DFT results

* LaLuAl₂O₆ (I4̄2m): MACE-MPA-0 (machine-learned potential) unit cell volume 211.8 Å³, number of formula units Z 2
* LiLuTeSe (R3m): DFT (r2SCAN) cell volume (hexagonal axes, 12 atoms) 299.5 Å³, volume per atom 24.96 Å³
* NaSbTeSe (P2/m): MACE-MPA-0+D3(BJ) (machine-learned potential) volume of the conventional unit cell (Z = 2) 222.3 Å³
* B₄NP₂Sb (P3m1): DFT (r2SCAN) cell volume (Z = 1) 94.96 Å³, volume per atom 11.87 Å³
* RbK₃Bi₈ (P4̄m2): DFT (PBEsol) volume of the unit cell 423.0 Å³, number of formula units Z 1, volume per atom 35.25 Å³
* Y₂Cu₂Ga (Cmmm): hybrid DFT (HSE06) unit cell volume (10 atoms) 202.6 Å³, volume per atom 20.26 Å³
* Zr3N3SeCl (R-3m): r2SCAN+rVV10 unit cell volume (hexagonal axes, 48 atoms) 768.0 Å³
* Ca2IrCdC (P4/mmm): DFT (r2SCAN) volume of the unit cell (5 atoms) 102.4 Å³, volume per atom 20.49 Å³